Computed values

With PET-MAD-S 1.6 (machine-learned potential), we obtain for SnGe3 (space group R3m) a volume of the conventional unit cell (hexagonal axes) of 313.5 Å³ and a number of formula units Z of 3.
Calculations on Ba5Ir6O18 (space group Im-3, no. 204) with r2SCAN yield a cell volume V (Z = 2) of 843.3 Å³.